MgPd5Zn2 (space group I4/mmm, tetragonal) was studied in PET-MAD-S 1.6 (machine-learned potential), where its cell volume V (Z = 2) equals 233.5 Å³.
Ga3In2Bi5 (space group I-4m2, tetragonal) was studied in DFT-r2SCAN, where its cell volume V equals 692.3 Å³ and its number of formula units Z equals 2.
Mg2AgAuS4 (space group Cmmm, orthorhombic) was studied in DFT-r2SCAN, where its cell volume V (Z = 2) equals 324.0 Å³.
LuIr2 (space group Fd-3m, cubic) was studied in DFT-PBE, where its cell volume V (Z = 8) equals 424.3 Å³.
Zr2TiS4Se2 (space group Cm, monoclinic) was studied in rev-vdW-DF2, where its cell volume V equals 399.4 Å³ and its number of atoms in the cell equals 18.
Within r²SCAN+rVV10, Cs2Pt3Po4 (space group Fmmm, orthorhombic) is found to have a cell volume V (Z = 4) of 1252 Å³.
Within TPSS, Hf3Pt (space group Pm-3n) is found to have a cell volume V (Z = 2) of 154.4 Å³.
SrLi2Cu (space group Cmcm, orthorhombic) was studied in DFT-r2SCAN, where its cell volume V (16 atoms) equals 390.6 Å³.
Within optB86b-vdW+U, Cu6SiO8 (space group F-43m, cubic) is found to have a cell volume V (Z = 4) of 849.6 Å³.
Within BEEF-vdW, Sn2PbSi (space group P3m1) is found to have a cell volume V (Z = 2) of 276.9 Å³.
WO3 (space group Pbcm, orthorhombic) was studied in PET-MAD-S 1.6 (machine-learned potential), where its cell volume V (16 atoms) equals 222.7 Å³ and its volume per atom equals 13.92 Å³.
Sr2Pt4AgSn3 (space group P-4m2) was studied in DFT-r2SCAN, where its cell volume V equals 227.9 Å³, its number of atoms in the cell equals 10 and its volume per atom equals 22.79 Å³.
FePd4Mn4 (space group C2/m) was studied in DFT-r2SCAN (remark: not the ground state; doubtful: it relaxed to a cell whose proportions differ from the given one's by over 8%), where its cell volume V (18 atoms) equals 269.2 Å³.
SmOF (space group Pnma, orthorhombic) was studied in DFT-r2SCAN, where its cell volume V (12 atoms) equals 159.7 Å³.
Y2SiGeO7 (space group P4_3, tetragonal) was studied in SevenNet-0+D3(BJ) (machine-learned potential), where its cell volume V (44 atoms) equals 561.8 Å³.
Co6SiGe2 (space group P-62m) was studied in MACE-MPA-0 (machine-learned potential), where its cell volume V equals 101.9 Å³, its number of atoms in the cell equals 9 and its volume per atom equals 11.33 Å³.
Within DFT-r2SCAN, Li2MgNb4O8 (space group P2/m, monoclinic) is found to have a cell volume V of 154.0 Å³ and a number of formula units Z of 1.
Within DFT-PBE, MgNiO2 (space group R-3m, rhombohedral) is found to have a cell volume V (hexagonal axes) of 113.3 Å³, a number of formula units Z of 3 and a volume per atom of 9.441 Å³.
Ac2AlP3 (space group Pnma, orthorhombic) was studied in DFT-r2SCAN, where its cell volume V equals 616.3 Å³ and its number of atoms in the cell equals 24.
Within MACE-MPA-0 (machine-learned potential), Cu3Co (space group R-3m) is found to have a cell volume V (hexagonal axes) of 140.6 Å³ and a number of formula units Z of 3.
Within DFT-r2SCAN, NbIr3Si2 (space group P4/mmm, tetragonal) is found to have a cell volume V of 83.88 Å³, a number of atoms in the cell of 6 and a volume per atom of 13.98 Å³.
Within r²SCAN+rVV10, WTaC2 (space group P-3m1, trigonal) is found to have a cell volume V of 128.6 Å³ and a number of atoms in the cell of 12.
Within DFT-PBEsol, TaNSe (space group C2/m, monoclinic) is found to have a cell volume V of 464.4 Å³, a number of atoms in the cell of 24 and a volume per atom of 19.35 Å³.
Within DFT-r2SCAN, NbBe12 (space group Cmcm, orthorhombic) is found to have a cell volume V (Z = 4) of 449.8 Å³.
ordered TaGe0.25Si1.75 (space group Pmm2, orthorhombic) was studied in DFT-PBEsol, where its cell volume V (12 atoms) equals 174.9 Å³.
Within SevenNet-0 (machine-learned potential), B19 WIr is found to have a cell volume V (4 atoms) of 60.85 Å³.
ZrTa2Mo2C5 (space group C2/m) was studied in DFT-r2SCAN, where its cell volume V equals 226.7 Å³ and its number of formula units Z equals 2.
Zr4AuC2Bi (space group P-6m2, hexagonal) was studied in DFT-r2SCAN, where its cell volume V (Z = 1) equals 143.0 Å³ and its volume per atom equals 17.87 Å³.
Na2ZnSnS4 (space group I-42m, tetragonal) was studied in DFT-r2SCAN, where its cell volume V (16 atoms) equals 340.0 Å³.
Within DFT-r2SCAN, VP2 (space group C2/m) is found to have a cell volume V (Z = 4) of 163.4 Å³.
Within PW91, Mg3Sb2 (space group Pn-3m, cubic) is found to have a cell volume V (10 atoms) of 301.3 Å³.
Within DFT-r2SCAN, MgCo6P4 (space group P-6m2, hexagonal) is found to have a cell volume V (11 atoms) of 122.8 Å³.